Calculated properties

Br6K2ScTl (R3, #146)
functional: r²SCAN+rVV10 shifted to the HSE06 gap
zero-frequency electronic refractive index: 1.84
high-frequency dielectric constant: 3.37
index of refraction at 589 nm: 1.90
long-wavelength Δn: 0.017
optical anisotropy Δn (589 nm): 0.018
Abbe value: 19

AgAlS4Si (I-4, #82)
functional: HSE06
calculated lowest direct bandgap: 4.27 eV
bandgap calculated with spin–orbit coupling (SOC): 4.01 eV

ordered W0.75Mo0.25 (I4/mmm, #139)
functional: r2SCAN
rigidity modulus: 151 GPa
Young modulus: 389 GPa
ν: 0.29
mass density: 17 g/cm^3
B: 308 GPa
universal elastic anisotropy (AU): 0.07

BaGa2Te4 (P422, #89)
functional: DD-r²SCANH with spin-orbit coupling
calculated bandgap energy: 1.16 eV